According to DFT (r2SCAN), Nb₅Mn₄P₄ (I4/m) has a compression modulus of 186 GPa.
According to SevenNet-0 (machine-learned potential), PdGaAl (F-43m) has a compression modulus of 108 GPa.
At the DFT (r2SCAN) level, LaZnIn (P6₃/mmc) shows a compression modulus of 59 GPa.
At the DFT (r2SCAN) level, Mg₂ZnP₂ (P3m1) shows a compression modulus of 71 GPa.
According to DFT (r2SCAN), K₃Y₁₅Sn₄Se₁₄ (P-1) has a compression modulus of 56 GPa.
At the r2SCAN+U level, CaCo₄O₈ (C2/m) shows a compression modulus of 106 GPa.
At the PET-OMAD-S (machine-learned potential) level, K₂CdSnCl₆ (R3) shows a compression modulus of 27 GPa.
At the DFT (r2SCAN) level, La₄AgCu₆S₁₀ (P-1) shows a compression modulus of 75 GPa.
At the DFT (r2SCAN) level, SrNb2O3(PO4)2 (R-3m) shows a compression modulus of 93 GPa.
According to DFT (r2SCAN), Zr2N (P42/mnm) has a compression modulus of 184 GPa.
When ZnS (F-43m) is measured, the bulk modulus is 77 GPa (zincblende). According to DFT (r2SCAN), zinc-blende ZnS has a compression modulus of 79 GPa.
According to r2SCAN+rVV10, RbEr2Cu3Se5 (Cmcm) has a compression modulus of 56 GPa.